First-principles data

Formula & Space group & System & Theory & Result \\
\hline
B$_{x}$Ga$_{1-x}$N (x = 0.969) & F$\bar{4}$3m, no. 216 & random solid solution & r2SCAN & mixing enthalpy 47.4 meV atom⁻¹; regular-solution interaction parameter 3.182 eV per shared site; calculated density 3.67 g/cm^3; unit-cell volume increase over the Vegard value 0.2 % \\
Hg$_{3}$VS$_{2}$F$_{6}$ & C2/m, no. 12 & - & r2SCAN+U+rVV10 & phonon cutoff frequency 663 cm⁻¹; highest long-wavelength LO phonon frequency ω$_{LO}$ 663 cm⁻¹; DOS-weighted average phonon frequency ω$_{av}$ 237 cm⁻¹; first-moment Debye temperature 455 K; widest gap in the phonon density of states 62 cm⁻¹; zero-point vibrational energy 44.1 meV atom⁻¹ \\
RhPt$_{5}$In$_{2}$ & Pbam, no. 55 & - & PBEsol & N(E) within ~0.4 eV of E$_{F}$ 0.777 states/eV per atom \\
In$_{3}$GaPAs$_{3}$ (11$\bar{2}$0) surface & P3m1, no. 156 & 4.2 Å thick film & r2SCAN+D4 & surface electron affinity χ 3.57 eV \\
InAl2CrSe6 & C2/c & - & r2SCAN & mean atomic volume 23.6 A^3/atom \\
Mg$_{2}$CdZnO$_{4}$ & I$\bar{4}$2m, no. 121 & calculated at 600 K & r2SCAN & phonon thermal conductivity in the a direction inside one 100 nm grain 8.2 W/(m K); κ$_{L}$ along b in a single 100 nm grain 8.2 W/(m K); intragranular κ$_{lat}$ along the c axis (grain size 100 nm) 4.0 W/(m K) \\
Nb$_{3}$VMo$_{4}$ & Pmmm, no. 47 & - & r2SCAN & mean Bader atomic volume of niobium 14.9 Å3; mean Bader atomic volume of vanadium 11.4 Å3; mean Bader atomic volume of molybdenum 18.2 Å3 \\
hexagonal Ti$_{3}$Sn & - & (0001) in-plane biaxial strain of -1% & TASK & computed energy band gap 0.00 eV \\
MnFe$_{2}$Co$_{3}$ & P4/mmm, no. 123 & - & r2SCAN & bulk elastic modulus 207 GPa \\
K$_{4}$FeNp$_{3}$O$_{12}$ & Im$\bar{3}$m, no. 229 & - & r2SCAN & mean atomic volume 14.7 A^3/atom \\
LiZnI$_{3}$ & P$\bar{1}$, no. 2 & - & r2SCAN+rVV10 & exfoliation energy (E$_{exf}$) 9.8 meV Å⁻²; energy of exfoliation 49 meV atom⁻¹; exfoliation energy from a more stable stacking 10.9 meV Å⁻² \\
AuZnAl & Fddd, no. 70 & - & r2SCAN & reflectance (λ = 450 nm) 56 %; reflectance (λ = 550 nm) 85 %; reflectance (λ = 633 nm) 88 %; reflectance (λ = 650 nm) 88 % \\